DFT results

VNi (I41/amd) by GGA-PBEsol -> total spin moment per formula unit 1.05 μB
Ca3Se2S (Cc) by r²SCAN+rVV10 -> net magnetic moment 0.00 μB per formula unit
Cs2CoPdF6 (R-3m) by r²SCAN+U -> magnetic moment 2.0 μB/formula unit
cadmium oxyorthosilicate (Cd3SiO5) (R3m) by r²SCAN -> magnetic moment 0.00 μB/formula unit
Y17Zr20N40 (R3m) by GGA-PBEsol -> magnetic moment 0.00 μB per formula unit
LaMn2SiN (Cmcm) by r²SCAN -> total magnetic moment 0.00 μB per formula unit
Cs2(OH)Cl (P21/m) by r²SCAN+rVV10 -> net moment 0.00 μB/formula unit
KSrPuBr6 (P-31c) by r²SCAN+rVV10 -> magnetic moment 5.00 μB/formula unit
VInF3 (C2/m) by HSE (remark: other calculations of this phase find no net moment) -> total magnetic moment 2.5 μB/formula unit
SrTeF6 (I-4) by r²SCAN -> net magnetic moment 0.00 μB/formula unit
MgAg6Cd (Pmm2) by r²SCAN -> net magnetic moment per f.u. 0.00 Bohr magnetons
TiVO3 (R3c) by vdW-DF2 -> total spin moment 0.00 μB per formula unit
PdMo2O7 (C2) by HSE -> net magnetic moment 0.00 μB/formula unit
MnFe2Pt2Pd5 (P4/mmm) by BEEF-vdW (remark: another spin order may be lower) -> net moment 11.83 μB/formula unit
BaAl2Te4 (Cccm) by HSE06+D3 -> total spin moment 0.00 μB per formula unit
La2IrCu3 (Pmmn) by r²SCAN -> magnetic moment per formula unit 0.00 μB
ScSnSe3 (R-3) by r²SCAN+rVV10 -> net magnetic moment 0.00 μB per formula unit
BaFe2Si2N (I4/mmm) by GGA-PBEsol (remark: another spin order may be lower) -> magnetic moment per formula unit 2.36 μB
K8Hg3CdTe4 (Pm-3m) by r²SCAN+rVV10 -> total spin moment 0.00 μB per formula unit
Sr3AlO4F (I4/mcm) by r²SCAN -> magnetic moment 0.00 μB per formula unit
InAl3Te4 (P63mc) by r²SCAN -> total spin moment 0.00 μB per formula unit
Zn6VO4(PO4)3 (P1) by PBE0 -> net magnetic moment 0.00 μB per formula unit
Sc2V4Co3C3 (C2/c) by r²SCAN -> net moment 0.00 μB/formula unit
Ni5PdBr12 (C2/m) by r²SCAN+U+rVV10 -> magnetic moment per formula unit 0.00 μB